Crystal	Space group	System	Functional	Remark	Result
orthorhombic BaNi<sub>2</sub>P<sub>3</sub>	Cmcm	-	r²SCAN	-	real permittivity ε′ at 633 nm -2.2; absorptive part ε<sub>2</sub> of the complex permittivity for 633 nm light 16
orthorhombic MgSiAsP	I2<sub>1</sub>2<sub>1</sub>2<sub>1</sub>	vacancy on the Si sublattice, in the growth that favours it most	r2SCAN with HSE06 band edges	further charges may be stable	formation energy E<sub>f</sub> of the defect with charge +2 for a Fermi level at the top of the valence band 1.13 eV; formation energy E<sub>f</sub> of the defect with charge +1 for a Fermi level at the top of the valence band 1.81 eV; formation energy E<sub>f</sub> of the defect with charge 0 for a Fermi level at the top of the valence band 2.54 eV; formation energy E<sub>f</sub> of the defect with charge -1 for a Fermi level at the top of the valence band 4.47 eV; formation energy E<sub>f</sub> of the defect with charge -2 for a Fermi level at the top of the valence band 6.12 eV; formation energy E<sub>f</sub> of the defect with charge -3 for a Fermi level at the top of the valence band 7.95 eV
orthorhombic ordered Cd<sub>0.2</sub>Hg<sub>0.6</sub>Mg<sub>0.2</sub>Se	C222	-	r²SCAN	-	hole effective mass (harmonic mean over directions) 0.121 mₑ; total-energy difference E − E(ordered Imm2) 1.026 meV/atom
orthorhombic Y<sub>2</sub>MgS<sub>4</sub>	Cmc2<sub>1</sub>	-	r²SCAN	signs depend on the cell's orientation	second-harmonic generation coefficient d31 6.58 pm/V; second-harmonic generation coefficient d33 -1.57 pm/V; second-harmonic generation coefficient d32 -1.11 pm/V
orthorhombic Ba<sub>2</sub>Cu<sub>3</sub>O<sub>5</sub>	Cmmm	at 300 K	r²SCAN	-	median group speed of heat-carrying modes in the direction of poorest heat conduction 1.7 km/s; median phonon scattering time for heat-carrying modes in the direction of poorest heat conduction 7.0 ps
Ag3Rh(PO4)2	C2/m	electrons	r2SCAN with spin–orbit coupling	-	thermoelectric power (TEP) at room temperature with doping of 1e+18 per cubic centimetre -437 μV/K; thermoelectric power (TEP) at room temperature with doping of 1e+19 per cubic centimetre -248 μV/K; thermoelectric power (TEP) at room temperature with doping of 1e+20 per cubic centimetre -132 μV/K; thermoelectric power (TEP) at room temperature with doping of 1e+21 per cubic centimetre -98 μV/K
triclinic KCu<sub>2</sub>PdBr<sub>8</sub>	P-1	-	r2SCAN+U+rVV10	-	main component V<sub>zz</sub> of the EFG tensor at K -1.69 ×10²¹ V/m²; (V<sub>xx</sub> − V<sub>yy</sub>)/V<sub>zz</sub> at the K site 0.80; size of the K NMR quadrupolar coupling C<sub>Q</sub> 2.47 MHz; highest NQR transition frequency for K 1.36 MHz; main component V<sub>zz</sub> of the EFG tensor at Cu 6.67 ×10²¹ V/m²; (V<sub>xx</sub> − V<sub>yy</sub>)/V<sub>zz</sub> at the Cu site 0.91
rhombohedral FrAmF<sub>6</sub>	R-3	-	r²SCAN	-	effective mass of electrons in the (001) plane 49 mₑ; conduction-band effective mass along c 28 mₑ